First-principles data

Ni2ScSbO6 (R3)
functional: r2SCAN+U
K/G: 2.08
speed of longitudinal sound waves: 7.35 km/s
S-wave velocity VS: 3.98 km/s
average sound speed v_avg: 4.44 km/s
characteristic Debye temperature Θ: 597 K
minimum phonon thermal conductivity: 1.7 W/m·K

SmHCl2 (R3m)
functional: r2SCAN+rVV10 shifted to the HSE06 gap
zero-frequency electronic refractive index: 1.96
high-frequency dielectric constant: 3.82
n(589 nm): 2.00
Δn (long-wavelength limit): 0.136
Δn at 589 nm: 0.153
V-number: 31

Zr3PdPt2InAl2 (Amm2)
functional: r2SCAN
elastic constant C11: 186 GPa
elastic constant C12: 134 GPa
elastic constant C13: 123 GPa
elastic constant C22: 244 GPa
elastic constant C23: 94.4 GPa
elastic constant C33: 256 GPa

SrAg2Al (R3m), lattice fixed to that of SrAg2Zn
functional: PBEsol
DOS near EF (about ±0.2 eV): 0.544 states/eV per atom
mean carrier speed at the Fermi energy: 6.332 10⁵ m/s
ħω_p (directional average): 5.670 eV
basal-plane Drude plasma energy ħω_p: 6.631 eV
unscreened plasma frequency along c: 2.914 eV
direction-averaged resistivity scaling figure of merit (ρ0λ): 12.02 10⁻¹⁶ Ω m²